Simulation summary

At the r²SCAN+rVV10 level, BaAgPuTe3 (space group Cmcm) shows a band centre from the valence band top (filled shells, Pu 5f) of -1.13 eV, an electrons per atom (filled shells, Te 5s) of 1.7, a band centre from the valence band top (filled shells, Te 5s) of -11.05 eV, an electrons per atom (filled shells, Te 5p) of 4.8 and a band centre from the valence band top (filled shells, Te 5p) of -2.56 eV.

According to r2SCAN meta-GGA, strontium trisulfide (space group Pc) has a bulk modulus of 35 GPa.

At the r²SCAN + spin-orbit coupling level, VPd2Pt9 (space group P4/mmm) shows an orbital moments (spins along c, V) of 0.079 μB and an orbital moments (spins along a, V) of 0.077 μB.

According to r2SCAN meta-GGA, Sr2La4Mg2RuO12 (space group I4/mmm) has a Curie Weiss temperature of 209 K.